Simulation summary

Ge(TeO3)2 (space group P21/c), at 300 K / r2SCAN / median heat-carrier MFP: 60 nm / median group speed of heat-conducting phonon modes: 2.3 km/s / median τ of heat-carrying phonons: 22 ps
beta-Cu2P2O7 (space group C2/m), (110) surface, ending in O over O and Cu / r2SCAN / energy of the lowest unoccupied surface state below the CBM: 0.63 eV / azimuthally averaged tensile surface stress: 1.9 N/m
Sc4S3 (space group Cmmm), neutral v_S (site 1 of 2), 28-atom cell, Sc-rich / HSE06 (remark: doubtful: it includes the strain energy of another functional's geometry) / E_form: 0.72 eV
ReB2-type RuB2, +2% uniaxial strain along [0001], other dimensions held / PBEsol (remark: doubtful) / DOS within ~0.2 eV of E_F: 0.359 states/eV per atom